First-principles data

At the r2SCAN meta-GGA level, LiBaI3 in P21/m shows a theoretical density of 4.51 g/cm^3 and a cohesive energy per atom of 3.26 eV per atom.

At the r2SCAN+rVV10 level, monoclinic Rb2MgSiS4 in C2 shows a theoretical density of 2.61 g/cm^3, a signed distance to the hull of all other phases (positive above) of 31 meV per atom and a cohesive energy per atom of 3.96 eV per atom.